Compound  Symmetry  Case  Functional  Remark  Result
Pt2ZnSi2  C2/m  -  r2SCAN  -  calculated E_g 0.00 eV
Zr3RhIrIn3  P-6, hexagonal  -  r2SCAN  -  ΔE_f -0.72 eV/atom
NiV2F12  P-1, triclinic  sheet, 2 layers thick  rVV10  -  energy of cleavage 0.25 J/m2
G-phase Mg6Ni16Ge7  -  -  r2SCAN  -  Ni 3d partial density of states at the Fermi level per eV per Ni atom 0.81; Ge 4s partial density of states at the Fermi level per eV per Ge atom 0.043; Ge 4p partial density of states at the Fermi level per eV per Ge atom 0.47
Cu4InB6Se6  R-3, rhombohedral  temperature: 300  Boltzmann equation in r2SCAN  -  mean ratio of phonon line width to phonon frequency at 300 K (DFT-BTE, r2SCAN) 4.60 %
MgZr3  I4/mmm, tetragonal  (001) biaxial strain, ε_∥ = +1.5%, ε_⊥ = 0  r2SCAN  -  avg. NN distance r_NN 3.185 Å; shortest center-to-vertex distance in the Mg coordination polyhedron 3.185 Å; longest Mg bond length in the first coordination shell 3.209 Å
K2AgPbF8  P-1, triclinic  -  r2SCAN  -  magnitude of the Ag spin magnetic moment with spin-orbit coupling 0.53 μB; net spin moment μ_S from a spin-orbit calculation 0.99 μB per formula unit
K3Sr2IrO6  C2/m  -  r2SCAN  -  conduction-band effective mass along a 3.2 m_e
NbSiP  P4/nmm, tetragonal  -  HSE06  -  calculated E_g 0.00 eV
ScMnB4  Pbam  -  r2SCAN  -  abs(C_Q) for Mn 42.1 MHz; max. NQR freq. (Mn) 12.0 MHz
Pt6Cu5Ge  Cmmm, orthorhombic  -  r2SCAN  -  imaginary dielectric function ε_2 (interband only) at 0.5 eV 47; imaginary dielectric function ε_2 (interband only) at 0.75 eV 36; imaginary dielectric function ε_2 (interband only) at 1 eV 26; imaginary dielectric function ε_2 (interband only) at 1.25 eV 22; imaginary dielectric function ε_2 (interband only) at 1.5 eV 20; imaginary dielectric function ε_2 (interband only) at 2 eV 19
Ti5Ru5Sb  P3m1, trigonal  -  r2SCAN+rVV10  -  ΔE_f -0.71 eV/atom
Sc4HfN5  Immm  -  r2SCAN  -  bulk modulus B 226 GPa
Y8FeAg2  C2/m  -  r2SCAN  -  atomic volume 27.5 Å³ per atom
PtCuIn  P4/nmm, tetragonal  -  r2SCAN  -  bulk modulus B 139 GPa
MgHfNi4  F-43m, cubic  -  r2SCAN  -  shortest Ni–Ni bond length 2.38 Å; Hf–Ni nearest-neighbor distance 2.81 Å; Mg–Ni nearest-neighbor distance 2.81 Å
(01-12) PuNi3-type YIr3 surface  -  top layer 3 Ir, then Y  r2SCAN  -  half the trace of the surface stress tensor (tensile positive) 3.1 N/m
Au5Ag  P4/mmm  -  SOGGA  doubtful  density of states within about 0.2 eV of the Fermi energy 0.250 states/eV per atom
Al3CrO6  Pc, monoclinic  -  r2SCAN+U and HSE06  -  elastic constant C11 453 GPa; elastic constant C12 132 GPa; elastic constant C13 154 GPa; elastic constant C22 469 GPa; elastic constant C23 170 GPa; elastic constant C33 422 GPa
AgBi2VO6  R3, rhombohedral  -  r2SCAN  -  ΔE_f -1.53 eV/atom
ZrTiSe2Te2  -  sheet  PBEsol  doubtful  work function Φ 5.02 eV
Y2Fe2Al  Immm, orthorhombic  double counting: fixed, bands: r2scan, kelvin: 600  r2SCAN+DMFT at 600 K with a fixed double counting  -  proportion of states on the magnetic ions at the poorer edge of the DMFT band gap, defined as 0 if the gap is absent or set by a broad band 0.00 %
Ra2La2Cu2Ti2O11  P4/mmm, tetragonal  -  r2SCAN shifted to the HSE06 gap  -  direct absorption edge (α = 1 μm⁻¹) 3.16 eV; calculated absorption onset energy minus bandgap 0.60 eV; direct absorption edge (α = 10 μm⁻¹) 3.22 eV; α_dir(589 nm) 0.00 per μm; maximum theoretical PV efficiency for a 0.5-micrometer-thick absorber (direct absorption only) 2.5 %
BaZnO2  R-3m, rhombohedral  -  r2SCAN  -  calculated E_g 2.85 eV